Simulation summary

Formula & Space group & Functional & Result \\
\hline
Sc3TiGa4 & Pmma & r²SCAN & Sc 3d PDOS per atom integrated over occupied states 1.9; occupied Sc 3d band center relative to the Fermi level -1.99 eV; Ti 3d PDOS per atom integrated over occupied states 2.9; occupied Ti 3d band center relative to the Fermi level -1.52 eV; Ga 4s PDOS per atom integrated over occupied states 1.2; occupied Ga 4s band center relative to the Fermi level -6.79 eV \\
RhCoMn₂As₂ & Pm & r²SCAN & As 4s PDOS per atom integrated over occupied states 1.6; occupied As 4s band center relative to the Fermi level -12.72 eV; As 4p PDOS per atom integrated over occupied states 3.9; occupied As 4p band center relative to the Fermi level -5.06 eV \\
C₁₀H₁₆CoO₁₀ & P1̄ & r2SCAN+U+rVV10 & Co 3d PDOS per atom integrated over occupied states 7.2; Co 3d-band center vs. VBM (occupied states) -2.69 eV; H 1s PDOS per atom integrated over occupied states 0.5; H 1s-band center vs. VBM (occupied states) -7.00 eV; C 2p PDOS per atom integrated over occupied states 2.5; C 2p-band center vs. VBM (occupied states) -5.72 eV \\
Mg2Co5InB2 & P4/mbm & r²SCAN & B 2p PDOS per atom integrated over occupied states 2.8; occupied B 2p band center relative to the Fermi level -4.05 eV \\
Nb2NiSn & P4/mmm & r²SCAN & Sn 5p PDOS per atom integrated over occupied states 2.9; occupied Sn 5p band center relative to the Fermi level -3.62 eV \\
Zn₉Ni₆LaCa₂ & P6/mmm & r²SCAN & Zn 3d PDOS per atom integrated over occupied states 10; occupied Zn 3d band center relative to the Fermi level -7.51 eV \\
AlNbHf₁₀Sb₄ & I422 & r²SCAN & Hf 5d PDOS per atom integrated over occupied states 3.1; occupied Hf 5d band center relative to the Fermi level -1.86 eV; Nb 4d PDOS per atom integrated over occupied states 4.4; occupied Nb 4d band center relative to the Fermi level -1.76 eV; Al 3p PDOS per atom integrated over occupied states 2.4; occupied Al 3p band center relative to the Fermi level -2.40 eV \\
BaIn3Bi3 & R-3 & r2SCAN+rVV10 & Ba 5p PDOS per atom integrated over occupied states 6.0; occupied Ba 5p band center relative to the Fermi level -14.35 eV; In 5s PDOS per atom integrated over occupied states 1.4; occupied In 5s band center relative to the Fermi level -5.07 eV; In 5p PDOS per atom integrated over occupied states 1.8; Bi 6s PDOS per atom integrated over occupied states 1.7 \\